r2SCAN gives Rh$_2$VGa (No. 123) an E above hull of 27 meV/atom, a cohesive energy of 5.19 eV atom⁻¹, a density of states at the Fermi energy of 0.44 per eV per atom, an unenhanced Sommerfeld coefficient γ of 4.16 mJ/(mol K²) and a mass density of 10 g/cm3.

r2SCAN gives Rh$_3$Pt$_4$Cu$_2$ (No. 12) an E above hull of 46 meV/atom, a cohesive energy of 5.26 eV atom⁻¹, a density of states at the Fermi energy of 1.15 per eV per atom, an unenhanced Sommerfeld coefficient γ of 24.39 mJ/(mol K²), a mass density of 16.01 g/cm3 and a formation energy with SOC of -0.061 eV atom⁻¹.

r2SCAN gives MoRh$_4$Ir (No. 65) an E above hull of 7 meV/atom, a cohesive energy of 5.96 eV atom⁻¹, a density of states at the Fermi energy of 0.77 per eV per atom, an unenhanced Sommerfeld coefficient γ of 10.92 mJ/(mol K²), a mass density of 13.78 g/cm3 and a formation energy with SOC of -0.206 eV atom⁻¹.

r2SCAN gives Ti$_3$PtZn$_2$ (No. 99) an E above hull of 84 meV/atom, a cohesive energy of 4.25 eV atom⁻¹, a density of states at the Fermi energy of 0.54 per eV per atom, an unenhanced Sommerfeld coefficient γ of 7.68 mJ/(mol K²), a mass density of 8.35 g/cm3 and a formation energy with SOC of -0.461 eV atom⁻¹.

r2SCAN predicts that ScAuAl (No. 189) has an E above hull of 0.0 meV/atom, a cohesive energy of 4.50 eV atom⁻¹, a density of states at the Fermi energy of 0.40 per eV per atom, an unenhanced Sommerfeld coefficient γ of 2.82 mJ/(mol K²), a mass density of 8.07 g/cm3 and a formation energy with SOC of -0.864 eV atom⁻¹.

r2SCAN+rVV10 gives Y$_6$AgSe$_4$ (No. 63) an E above hull of 0.0 meV/atom, a cohesive energy of 5.20 eV atom⁻¹, a density of states at the Fermi energy of 0.55 per eV per atom, an unenhanced Sommerfeld coefficient γ of 14.2 mJ/(mol K²) and a mass density of 5.76 g/cm3.

r2SCAN gives Sc$_3$Pd$_4$P$_4$ (No. 71) an E above hull of 93 meV/atom, a cohesive energy of 4.91 eV atom⁻¹, a density of states at the Fermi energy of 0.27 per eV per atom, an unenhanced Sommerfeld coefficient γ of 7.0 mJ/(mol K²) and a mass density of 6.58 g/cm3.

r2SCAN+U+rVV10 gives KV$_2$Br$_8$ (No. 12) an E above hull of 110 meV/atom, a density of states at the Fermi energy of 0.50 per eV per atom, an unenhanced Sommerfeld coefficient γ of 12.9 mJ/(mol K²) and a mass density of 3.36 g/cm3.

r2SCAN predicts that YScAs (I4/mmm) has an E above hull of 47 meV/atom, a cohesive energy of 4.84 eV atom⁻¹, a density of states at the Fermi energy of 0.87 per eV per atom, an unenhanced Sommerfeld coefficient γ of 6.18 mJ/(mol K²) and a mass density of 5.16 g/cm3.

r2SCAN predicts that YbAgSb (Pnma) has an E above hull of 0.0 meV/atom, a cohesive energy of 3.25 eV atom⁻¹, a density of states at the Fermi energy of 0.31 per eV per atom, an unenhanced Sommerfeld coefficient γ of 2.19 mJ/(mol K²), a mass density of 9.17 g/cm3 and a formation energy with SOC of -0.757 eV atom⁻¹.

r2SCAN gives ScCrRh$_{14}$ (No. 123) an E above hull of 40 meV/atom, a cohesive energy of 5.41 eV atom⁻¹, a density of states at the Fermi energy of 1.05 per eV per atom, an unenhanced Sommerfeld coefficient γ of 39.7 mJ/(mol K²) and a mass density of 11.43 g/cm3.

r2SCAN gives Sr$_2$IrSn$_6$ (No. 38) an E above hull of 97 meV/atom, a cohesive energy of 3.77 eV atom⁻¹, a density of states at the Fermi energy of 0.50 per eV per atom, an unenhanced Sommerfeld coefficient γ of 10.53 mJ/(mol K²), a mass density of 6.90 g/cm3 and a formation energy with SOC of -0.405 eV atom⁻¹.

r2SCAN predicts that ScVCo (No. 74) has an E above hull of 95 meV/atom, a cohesive energy of 4.58 eV atom⁻¹, a density of states at the Fermi energy of 0.77 per eV per atom, an unenhanced Sommerfeld coefficient γ of 5.46 mJ/(mol K²) and a mass density of 5.81 g/cm3.

r2SCAN gives Ni$_4$PdPt$_4$ (No. 139) an E above hull of 56 meV/atom, a cohesive energy of 5.11 eV atom⁻¹, a density of states at the Fermi energy of 0.76 per eV per atom, an unenhanced Sommerfeld coefficient γ of 16.11 mJ/(mol K²), a mass density of 15.35 g/cm3 and a formation energy with SOC of -0.057 eV atom⁻¹.

r2SCAN predicts that Y$_3$Co$_2$B$_2$N$_3$ (No. 139) has an E above hull of 0.0 meV/atom, a cohesive energy of 6.17 eV atom⁻¹, a density of states at the Fermi energy of 0.20 per eV per atom, an unenhanced Sommerfeld coefficient γ of 4.6 mJ/(mol K²) and a mass density of 6.26 g/cm3.

r2SCAN+rVV10 predicts that SrAg2GeTe4 (I222) has an E above hull of 27 meV/atom, a cohesive energy of 3.33 eV atom⁻¹, a density of states at the Fermi energy of 0.06 per eV per atom, an unenhanced Sommerfeld coefficient γ of 1.04 mJ/(mol K²), a mass density of 6.04 g/cm3 and a formation energy with SOC of -0.526 eV atom⁻¹.

r2SCAN+U+rVV10 predicts that Rb$_2$CrSnBr$_6$ (No. 139) has an E above hull of 54 meV/atom, a density of states at the Fermi energy of 0.14 per eV per atom, an unenhanced Sommerfeld coefficient γ of 3.4 mJ/(mol K²), a mass density of 4.10 g/cm3 and a formation energy with SOC of -1.309 eV atom⁻¹.

r2SCAN gives LaY$_2$Mg (No. 99) an E above hull of 33 meV/atom, a cohesive energy of 3.50 eV atom⁻¹, a density of states at the Fermi energy of 0.79 per eV per atom, an unenhanced Sommerfeld coefficient γ of 7.48 mJ/(mol K²) and a mass density of 4.37 g/cm3.

r2SCAN gives YSc$_2$Cu$_9$ (No. 166) an E above hull of 10 meV/atom, a cohesive energy of 4.15 eV atom⁻¹, a density of states at the Fermi energy of 0.64 per eV per atom, an unenhanced Sommerfeld coefficient γ of 18.0 mJ/(mol K²) and a mass density of 7.12 g/cm3.

r2SCAN predicts that YCo (Pm-3m) has an E above hull of 26 meV/atom, a cohesive energy of 4.51 eV atom⁻¹, a density of states at the Fermi energy of 0.42 per eV per atom, an unenhanced Sommerfeld coefficient γ of 1.98 mJ/(mol K²) and a mass density of 6.30 g/cm3.

r2SCAN predicts that Sc$_2$Pt$_9$Ge (No. 123) has an E above hull of 58 meV/atom, a cohesive energy of 6.08 eV atom⁻¹, a density of states at the Fermi energy of 0.56 per eV per atom, an unenhanced Sommerfeld coefficient γ of 16.0 mJ/(mol K²), a mass density of 17.05 g/cm3 and a formation energy with SOC of -0.795 eV atom⁻¹.

r2SCAN predicts that Y$_2$Fe$_3$Ir (No. 194) has an E above hull of 99 meV/atom, a cohesive energy of 5.18 eV atom⁻¹, a density of states at the Fermi energy of 0.55 per eV per atom, an unenhanced Sommerfeld coefficient γ of 7.80 mJ/(mol K²), a mass density of 8.66 g/cm3 and a formation energy with SOC of -0.286 eV atom⁻¹.

r2SCAN gives HfV3In2C2 (P3m1) an E above hull of 54 meV/atom, a cohesive energy of 5.54 eV atom⁻¹, a density of states at the Fermi energy of 0.53 per eV per atom, an unenhanced Sommerfeld coefficient γ of 10.00 mJ/(mol K²), a mass density of 8.42 g/cm3 and a formation energy with SOC of -0.489 eV atom⁻¹.

r2SCAN predicts that HfNbB3 (Cmcm) has an E above hull of 13 meV/atom, a cohesive energy of 7.24 eV atom⁻¹, a density of states at the Fermi energy of 0.14 per eV per atom, an unenhanced Sommerfeld coefficient γ of 1.70 mJ/(mol K²), a mass density of 9.62 g/cm3 and a formation energy with SOC of -0.970 eV atom⁻¹.